CsCuZn₂Se₃ in Ama2, element: Cs / a learned potential, harmonic, on a structure that the potential relaxed and DFT didn't / ratio of the lowest phonon gap's upper edge to its lower (1 if there is no gap) by a learned potential 1 / zero-point energy by a learned potential 23.9 meV per atom / vibrational entropy at 298 K by a learned potential 289.8 J/(mol K) / mean frequency of Cs's vibrations by a learned potential 52 cm⁻¹ / root-mean-square displacement of Cs along one axis at 298 K by a learned potential 0.154 Å